Computed values

Within r2SCAN+rVV10, orthorhombic Cs1 S3 Sc1 Zn1 (Cmcm) is found to have a largest acousto-optic figure of merit for longitudinal sound of 18.76 10⁻¹⁵ s³/kg, a largest Brillouin figure n⁷p²/ρv of 534.8 10⁻⁹ m² s/kg, a change of the mean refractive index with pressure of 21.82 10⁻³ per GPa and a largest stress-optic coefficient of 11.23 per TPa. BaZn2O3 (Immm) was studied in r2SCAN+rVV10, where its largest acousto-optic figure of merit for longitudinal sound equals 0.66 10⁻¹⁵ s³/kg, its largest Brillouin figure n⁷p²/ρv equals 15.3 10⁻⁹ m² s/kg, its change of the mean refractive index with pressure equals -0.86 10⁻³ per GPa and its largest stress-optic coefficient equals 6.70 per TPa. Ba4HfAs4 (P42/nmc) was studied in r2SCAN+rVV10, where its largest acousto-optic figure of merit for longitudinal sound equals 32.10 10⁻¹⁵ s³/kg, its largest Brillouin figure n⁷p²/ρv equals 934 10⁻⁹ m² s/kg, its change of the mean refractive index with pressure equals 20.14 10⁻³ per GPa and its largest stress-optic coefficient equals 18.28 per TPa.